First-principles data

ScIr$_{2}$Co [P4/mmm] by PBEsol+DMFT => electronic specific heat coefficient 17.480 mJ/(mol K²)
PtS [P42/mmc] by r2SCAN meta-GGA => vibrational entropy S$_{vib}$ at T = 50 K 6.6 J/(mol K), vibrational entropy S$_{vib}$ at T = 100 K 18.6 J/(mol K), vibrational entropy S$_{vib}$ at T = 200 K 39.6 J/(mol K), vibrational entropy S$_{vib}$ at T = 298 K 55.6 J/(mol K), vibrational entropy S$_{vib}$ at T = 600 K 87.8 J/(mol K), vibrational entropy S$_{vib}$ at T = 1000 K 112.8 J/(mol K); vs measured: standard entropy = 55.1 J/(mol K) (298 K)